Cs₂TiF₄Cl₂ [C2/m, No. 12], at 3 GPa; HSE (remark: without LO-TO splitting); highest zone-center phonon 597 cm⁻¹
C₁₅H₁₄N₂O₂ [P1̄, No. 2]; r²SCAN+rVV10; energy above hull 228 meV/atom; cohesive energy 5.06 eV/atom; density 1.38 g/cm³
Ag₂Ga₂Se₃S [C2, No. 5], Pd-on-Ga substitution; r²SCAN, against HSE06's band edges; defect's donor level, below the conduction-band bottom 1.37 eV; defect's acceptor level, above the valence-band top 0.94 eV; defect's deepest level, from the nearer band edge 0.70 eV; peak of the defect's emission 0.64 eV; defect's classical barrier to capture 0.34 eV
La3IrO7 [Cmcm]; r²SCAN; largest atomic moment 0.82 μB; magnetisation 0.00 T; lead of parallel spins over the best other order -20 meV per magnetic atom